Simulation summary

InBNAs (Amm2) | r2SCAN+rVV10 | volume of the conventional unit cell (8 atoms): 155.0 Å³ | volume per atom: 19.37 Å³
Ruddlesden–Popper Li₂SrNb₂O₇ (I4/mmm, tetragonal) | DFT-PBEsol | unit cell volume: 280.6 Å³ | number of atoms in the cell: 24
ZrNbAlC (P3̄m1, trigonal) | DFT-r2SCAN | unit-cell volume: 127.4 Å³ | number of atoms in the cell: 8
CdHg₃SeTe₃ (Cm, monoclinic) | PET-OMat-S+D3(BJ) (machine-learned potential) | volume of the conventional unit cell (16 atoms): 536.8 Å³
Bi₄TeS₅ (P2₁/c, monoclinic) | r2SCAN+rVV10 | conventional cell volume: 1115 Å³ | number of formula units Z: 4
Cr₂W (Fmmm, orthorhombic) | BEEF-vdW | volume of the unit cell (Z = 4): 158.4 Å³
SrAl₂Se₄ (I422, tetragonal) | DFT-r2SCAN | unit cell volume: 378.4 Å³ | number of formula units Z: 2
CoSbO3 (R-3) | r2SCAN+U+rVV10 | unit-cell volume (hexagonal axes, Z = 12): 784.8 Å³
KLaNb₄O₁₂ (Amm2, orthorhombic) | DFT-r2SCAN | unit-cell volume: 496.8 Å³ | number of atoms in the cell: 36 | volume per atom: 13.80 Å³
K₂CdGeS₄ (C2, monoclinic) | DFT-PBEsol | volume of the unit cell (Z = 2): 421.6 Å³
Co₃Ge (P6₃/mmc, hexagonal) | DFT-HSE06 (remark: doubtful) | conventional cell volume (8 atoms): 95.22 Å³
calcium ferrite-type strontium indate | HSE06+D3 | volume of the unit cell: 360.4 Å³ | number of atoms in the cell: 28
SnPtS₂Se₂ (P3m1, trigonal) | rev-vdW-DF2 | unit-cell volume: 132.2 Å³ | number of atoms in the cell: 6
Y₅Ga₂Ge₂ (Cm, monoclinic) | r2SCAN+D3(BJ)-ATM | volume of the unit cell (18 atoms): 431.2 Å³
MnNiPt₃ (Cmcm, orthorhombic) | DFT-r2SCAN | volume of the conventional unit cell (20 atoms): 282.8 Å³
GePtS₂Te₂ (P3̄m1, trigonal) | r2SCAN+rVV10 | volume of the unit cell: 131.3 Å³ | number of formula units Z: 1